Simulation summary

Task: estimate the HSE06 result for V2Se3 (C2/c, #15).
Answer: calculated gap of one spin 1.18 eV